At the r²SCAN+D3(BJ) level, ZrPtSSe3 in Cm shows a unit cell volume of 271.4 Å³ and a number of atoms in the cell of 12.
At the optB88-vdW level, Sr2Pd2SbAs in C2/m shows a unit cell volume of 627.3 Å³ and a number of atoms in the cell of 24.
At the SevenNet-l3i5 (machine-learned potential) level, Ba3ScAlBi4 in Cm shows a unit cell volume (18 atoms) of 678.9 Å³.
At the LDA level, TaCu3 in P4/mmm shows a unit cell volume (4 atoms) of 49.96 Å³ and a volume per atom of 12.49 Å³.
According to r²SCAN+U, Cs3FeO4 in Fmm2 has a unit cell volume of 733.1 Å³ and a number of formula units Z of 4.
At the r²SCAN level, PbSn5S6 in C2/m shows a unit cell volume (Z = 2) of 596.1 Å³.
At the SevenNet-0 (machine-learned potential) level, Cs2AuAs in Cmcm shows a unit cell volume of 626.3 Å³, a number of atoms in the cell of 16 and a volume per atom of 39.14 Å³.
According to B3LYP, willemite (Zn2SiO4) has a unit cell volume (hexagonal axes, Z = 18) of 1612 Å³ and a volume per atom of 12.79 Å³.